Computed values

Task: estimate the PBEsol result for SrMg₂Zn₂Ga₂ (space group No. 166) (remark: without LO-TO splitting).
Answer: top optical phonon 248 cm⁻¹

Task: estimate the r²SCAN+rVV10 result for K₂LiEuCl₆ (space group No. 225).
Answer: other spins edge below the valence band top 0.17 eV and other spins edge above the conduction band bottom 4.04 eV

Q: What does HSE06 give for KYSe₂ (space group No. 160)?
A: The computed band gap is 2.9 eV.

Q: What does TASK give for a free-standing 2D crystal of NiS₆F₂ (space group No. 12) (1L) (remark: not the ground state)?
A: The net moment is 0.2 μB per atom.

Q: What does r²SCAN with spin–orbit coupling give for Ni₂PdPt (space group No. 65)?
A: The orbital moments (spins along a, Pd) is 0.035 μB and the orbital moments (spins along b, Ni) is 0.063 μB.

Task: estimate the r²SCAN+rVV10 result for LaAgSe2 (space group P-421m).
Answer: energy above hull 54 meV/atom, cohesive energy 4.68 eV/atom and density 6.11 g/cm³

Q: What does SevenNet-l3i5 (machine-learned potential) give for BeZn3S3Se (space group R3m)?
A: The bulk modulus is 71 GPa.

Q: What does r²SCAN give for Sr2NbWN5 (space group Cmc21)?
A: The vibrational free energy (50 K) is 66 meV/atom, the vibrational free energy (100 K) is 63 meV/atom, the vibrational free energy (200 K) is 52 meV/atom, the vibrational free energy (298 K) is 33 meV/atom, the vibrational free energy (600 K) is -61 meV/atom and the vibrational free energy (1000 K) is -241 meV/atom.

Q: What does r²SCAN with spin–orbit coupling give for TlPbYBr₆ (space group No. 163)?
A: The valence spin splitting is 0.00 meV, the valence spin splitting coefficient α is 0.00 eV Å, the conduction spin splitting is 0.00 meV and the conduction spin splitting coefficient α is 0.00 eV Å.

Task: estimate the r²SCAN+U+rVV10 result for Cs₂CrBr₂Cl₂ (space group No. 64).
Answer: electrons per atom (filled shells, Cl 3p) 5.6 and band centre from the valence band top (filled shells, Cl 3p) -3.38 eV

Q: What does r²SCAN give for LaPt₂CuAl (space group No. 119) (remark: metallic, and in good metals electrons carry most of the heat)?
A: The bulk over shear modulus is 5.21, the longitudinal sound speed is 3.81 km/s, the transverse sound speed is 1.49 km/s, the mean sound speed is 1.69 km/s, the Debye temperature is 188 K and the minimum lattice thermal conductivity is 0.53 W/(m K).

Q: What does r²SCAN give for MnFeGa₂ (space group No. 139)?
A: The energy of formation is -0.2 eV per atom.

Q: What does r²SCAN+rVV10 give for a-Si₀.₆₃N₀.₁₉H₀.₁O₀.₀₈ (mass density 2.493 g cm⁻³) (remark: a learned potential made the glass)?
A: The Young's modulus is 124.544 GPa, the mean bond length is 2.056 Å, the formation energy is -0.507 eV/atom and the pressure is 1.739 GPa.

Task: estimate the r²SCAN with spin–orbit coupling result for Na₂Pd₃O₄ (space group No. 71).
Answer: r2SCAN gap with the coupling 0.58 eV

Q: What does r²SCAN give for La₂Pd₄Pt₂Si (space group No. 139)?
A: The states at Fermi level with spin-orbit coupling is 0.40 per eV per atom.

Q: What does r²SCAN with HSE06 band edges give for Br on S's site in FePS (space group P21/c)?
A: The emission width at 300 K (hole capture at charge 0) is 0.24 eV.